{"formula": "CoNi3Si8 (cobalt nickel silicide)", "sg": "Pm-3m, No. 221", "xc": "r²SCAN", "cell volume V (12 atoms) [Å³]": 153.2, "volume per atom [Å³]": 12.77}
{"formula": "Li2H (lithium hydride)", "sg": "P-3m1, No. 164", "xc": "SevenNet-0 (machine-learned potential)", "unit-cell volume [Å³]": 35.87, "number of atoms in the cell": 3}
{"formula": "gamma-TiCu", "sg": "P4/nmm", "xc": "DFT-LDA", "unit cell volume [Å³]": 53.51, "number of formula units Z": 2, "volume per atom [Å³]": 13.38}
{"formula": "double perovskite Ca2FeWO6", "sg": "P21/c", "xc": "r2SCAN+U", "conventional cell volume (20 atoms) [Å³]": 236.0}
{"formula": "intermetallic VCrCoIr", "sg": "Pmmm, No. 47", "xc": "r²SCAN", "volume of the unit cell [Å³]": 51.56, "number of formula units Z": 1, "volume per atom [Å³]": 12.89}
{"formula": "NiGe3P4", "sg": "I-42m, No. 121", "xc": "r2SCAN+rVV10", "volume of the conventional unit cell [Å³]": 298.6, "number of formula units Z": 2, "volume per atom [Å³]": 18.66}
{"formula": "intermetallic Ti3Mo2Cu", "sg": "P4/mmm, No. 123", "xc": "r²SCAN", "cell volume V [Å³]": 91.92, "number of atoms in the cell": 6}
{"formula": "LiLaSiS4", "sg": "Ama2", "xc": "GGA-PBE", "unit cell volume (28 atoms) [Å³]": 621.3}
{"formula": "Li6AsBi", "sg": "P-6m2", "xc": "BEEF-vdW", "unit-cell volume (Z = 1) [Å³]": 148.6, "volume per atom [Å³]": 18.57}
{"formula": "YScF6", "sg": "Fm-3m", "xc": "r2SCAN+D3(BJ)-ATM", "cell volume V (32 atoms) [Å³]": 586.9}
{"formula": "WC-type RuB", "xc": "GGA-PBEsol", "cell volume [Å³]": 19.83, "number of formula units Z": 1}
{"formula": "intermetallic MgSrRh4", "sg": "F-43m, No. 216", "xc": "r²SCAN", "cell volume V (24 atoms) [Å³]": 419.3}
{"formula": "CsPbBr3 (cesium lead bromide)", "sg": "I4/mcm, No. 140", "xc": "SG4", "unit cell volume [Å³]": 797.3, "number of formula units Z": 4}
{"formula": "intermetallic Ta2V3Os", "sg": "R-3m, No. 166", "xc": "r²SCAN", "cell volume (hexagonal axes) [Å³]": 271.8, "number of formula units Z": 3}
{"formula": "B2 YAg", "xc": "DFT-LDA", "unit cell volume [Å³]": 44.33, "number of formula units Z": 1, "volume per atom [Å³]": 22.16}
{"formula": "MgTiN2 (magnesium titanium nitride)", "sg": "R-3m, No. 166", "xc": "r2SCAN+rVV10", "volume of the unit cell (hexagonal axes) [Å³]": 116.6, "number of atoms in the cell": 12}
{"formula": "La2Ag4Al3Si (lanthanum silver aluminum silicide)", "sg": "P-4m2, No. 115", "xc": "GGA-PBEsol", "unit cell volume [Å³]": 203.7, "number of atoms in the cell": 10}
{"formula": "YCuSe2", "sg": "R-3m", "xc": "MACE-MPA-0 (machine-learned potential)", "unit cell volume (hexagonal axes) [Å³]": 360.5, "number of formula units Z": 3}
{"formula": "Mg2Zn3Si (magnesium zinc silicide)", "sg": "P63/mmc, No. 194", "xc": "r²SCAN", "unit cell volume (Z = 2) [Å³]": 195.1, "volume per atom [Å³]": 16.26}
{"formula": "intermetallic La2AgAl7", "sg": "P-4m2, No. 115", "xc": "rev-vdW-DF2", "volume of the unit cell (Z = 1) [Å³]": 210.1}
{"formula": "V5FeC2 (vanadium iron carbide)", "sg": "Pmn21, No. 31", "xc": "r2SCAN+rVV10", "unit cell volume (Z = 2) [Å³]": 167.0}
{"formula": "CaSi7N10", "sg": "Pc", "xc": "r²SCAN", "unit-cell volume (36 atoms) [Å³]": 425.5, "volume per atom [Å³]": 11.82}
{"formula": "Li2In2SiS6", "sg": "Cc, No. 9", "xc": "HSEsol", "unit cell volume (Z = 4) [Å³]": 950.8}
{"formula": "TeMoO6", "sg": "P4/mmm, No. 123", "xc": "DFT-LDA", "cell volume V [Å³]": 106.5, "number of atoms in the cell": 8}
{"formula": "intermetallic CuAu2NiIn", "sg": "P3m1, No. 156", "xc": "SevenNet-0 (machine-learned potential)", "volume of the unit cell (5 atoms) [Å³]": 89.97}
{"formula": "NaPrRuH6 (sodium praseodymium ruthenium hydride)", "sg": "F-43m, No. 216", "xc": "SevenNet-0 (machine-learned potential)", "cell volume [Å³]": 379.7, "number of formula units Z": 4}
{"formula": "La3CdO (lanthanum cadmium oxide)", "sg": "Pm-3m, No. 221", "xc": "r²SCAN", "volume of the unit cell (Z = 1) [Å³]": 131.2}
{"formula": "Cu4SeO", "sg": "P-43m, No. 215", "xc": "r2SCAN0", "cell volume V [Å³]": 104.7, "number of formula units Z": 1}
{"formula": "Ti2CO2", "sg": "I-4m2", "xc": "PBE+D3(BJ)", "unit-cell volume (Z = 2) [Å³]": 125.5}
{"formula": "intermetallic ZnBi", "sg": "Pbca, No. 61", "xc": "SevenNet-l3i5 (machine-learned potential)", "conventional cell volume (Z = 8) [Å³]": 455.0, "volume per atom [Å³]": 28.44}
{"formula": "SnSi4C5", "sg": "R3m, No. 160", "xc": "GGA-PBEsol", "unit-cell volume (hexagonal axes, 30 atoms) [Å³]": 342.1, "volume per atom [Å³]": 11.40}
{"formula": "NaSr2O6I", "sg": "Fm-3m", "xc": "GGA-PBEsol", "conventional cell volume (40 atoms) [Å³]": 543.6, "volume per atom [Å³]": 13.59}